Simulation summary

- NbAs₂ (niobium diarsenide) in C2/m, monoclinic, nickel atom occupying an arsenic lattice site (8-fold site), sublattice concentration 1/24: r2SCAN lattice parameter a 9.343 Å, b lattice parameter 3.423 Å, c-axis length 7.815 Å, avg. dopant–NN distance (8 neighbors) 2.781 Å, volumetric strain based on volume per atom -0.494 %
- cubic double perovskite barium yttrium tantalate, titanium atom occupying a tantalum lattice site: r2SCAN with HSE06 band edges (remark: The perfect crystal gains by a distortion that a defect or a carrier set off in another calculation, so it is probably unstable at 0 K, and these numbers are for the undistorted form) number of singly occupied orbitals in the +1 charge state 0.00, number of singly occupied orbitals in the 0 charge state 1, number of singly occupied orbitals in the -1 charge state 0.00, number of singly occupied orbitals in the -2 charge state 1
- Mg2(BO3)F in Pnma: r2SCAN rms displacement of Mg along the a axis at 298 K 0.070 Å, square root of the b-axis mean-square displacement of Mg at 298 K 0.073 Å, u_rms of Mg along c at 298 K 0.082 Å, rms displacement of B along the a axis at 298 K 0.066 Å, square root of the b-axis mean-square displacement of B at 298 K 0.071 Å, u_rms of B along c at 298 K 0.066 Å
- C14H14Cl2CuN2 in P-1: r2SCAN+rVV10 shifted to the HSE06 gap calculated energy difference ΔE (absorption onset minus band gap) 0.04 eV, photon energy hν at the 10 per micron onset of direct absorption 3.17 eV, direct contribution to the absorption coefficient at 589 nm 0.00 per μm, ideal solar cell efficiency for a 0.5 μm thick absorber with direct absorption only 11.3 %
- Cu₃AgF₆ in C2/m, monoclinic, (201̄) slab, terminated by 2 F over F, pattern: 2 of 2 that end so: r2SCAN work function Φ 4.97 eV
- Zn₃Cu₇La₂ in P2/m, monoclinic: r2SCAN mean Bader effective charge QB of La 1.44 e, mean Bader effective charge QB of Cu -0.35 e, mean Bader effective charge QB of Zn -0.15 e
- LiCaGe in Pnma: r2SCAN ⟨ε2^inter⟩ (800–2500 nm) 21
- FeGa2Cl8 in C2/c: r2SCAN+U+rVV10 Weiss constant θ -1.5 K
- TaAg₂SbO₆ in Fm3̄m, cubic: r2SCAN ΔEf -1.64 eV atom⁻¹
- HgK₂I₃Br in Ama2, orthorhombic: r2SCAN+rVV10 potassium 3p occupation number per atom 6.0, occupied K 3p band center relative to the valence band maximum -12.47 eV, mercury 5d occupation number per atom 10, occupied Hg 5d band center relative to the valence band maximum -5.65 eV, iodine 5p occupation number per atom 5.6, occupied I 5p band center relative to the valence band maximum -0.92 eV
- V₂W₂S₅Se₃ in P3m1, trigonal, phosphorus atom occupying a sulfur lattice site (site 1 of 5), 20% P substitution: rVV10 density of states within about 0.4 eV of the Fermi energy 0.354 states/eV per atom, spin polarization near EF -8.85 %, total spin moment ms of the cell 1.082 μB, largest atomic spin magnetic moment 0.818 μB
- Ba3SrGe2O8 in P-3m1, holes: HSE06 + SOC (remark: The holes are so heavy that they may hop rather than move in bands, which the calculation assumes) highest power factor normalised by the relaxation time at 300 K 12 ×10¹⁰ W/(m K² s), highest power factor normalised by the relaxation time at 600 K 19 ×10¹⁰ W/(m K² s), highest power factor normalised by the relaxation time at 900 K 23 ×10¹⁰ W/(m K² s)
- BiLaSr₂O₆ in R3̄, rhombohedral, at the lattice parameters of Ca₂LaBiO₆: PBEsol frequency of the lowest Γ-point optical mode (negative values denote imaginary frequencies) 70.05 cm⁻¹
- PuLiKS₃ in Cmcm, orthorhombic: r2SCAN E_VBM − E_VBM(opposite spin) 0.67 eV, energy of the other spin channel's band edge above the conduction band minimum 1.17 eV
- HfOI2 in R3m, at 0.5 GPa: vdW-DF-cx volume 23.3 Å3/atom
- RhSn2 on GaN(000-1): r2SCAN with HSE06 band edges (remark: this method failed its lab check) electron injection barrier 1.97 eV, hole injection barrier 1.18 eV
- Bi₂Ti in Fddd, orthorhombic, dilute solid solution of lanthanum: r2SCAN (remark: it replaces Ti; with a chemical potential of -0.48 eV for the replaced atom) ΔH_sol (elemental solute reference) -0.77 eV
- K₃CrO₄ (potassium hypochromate) in Fmm2, orthorhombic: r2SCAN+U and HSE06 static εr 8.4
- Co₂RuNb in P4/mmm, tetragonal: BEEF-vdW frequency of the lowest Γ-point optical mode (negative values denote imaginary frequencies) 156.2 cm⁻¹
- ScO (scandium monoxide) in Pmmn, orthorhombic, (021) slab: r2SCAN work function Φ 3.84 eV
- Ge₅SSe₂Te₂ in R3m, rhombohedral, (0001) in-plane biaxial strain of -1%: r2SCAN volume 24.7 Å3/atom
- AlIn₃Cs₄Si₂P₈ in P2₁2₁2, orthorhombic: r2SCAN+rVV10 volume 27.7 Å3/atom
- AuInS2 in P42/m, +1% biaxial strain in the (001) plane: PBEsol (remark: doubtful: it relaxed to a cell whose proportions differ from the given one's by over 8%) harmonic mean of the directional hole effective masses 0.995 m₀, strain energy 0.084 meV atom⁻¹, mean in-plane stress σ∥ (positive = tensile) 0.097 GPa
- C₁₄H₁₄N₈S₄ in P2₁/c, monoclinic: r2SCAN+rVV10 shifted to the HSE06 gap photon energy hν at the 1 per micron onset of direct absorption 2.96 eV, calculated energy difference ΔE (absorption onset minus band gap) 0.01 eV, photon energy hν at the 10 per micron onset of direct absorption 4.05 eV, direct contribution to the absorption coefficient at 589 nm 0.00 per μm, ideal solar cell efficiency for a 0.5 μm thick absorber with direct absorption only 2.5 %